Within r2SCAN, gallium arsenate (C222_1) is found to have a unit cell volume of 356.1 Å³, a number of atoms in the cell of 24 and a volume per atom of 14.84 Å³.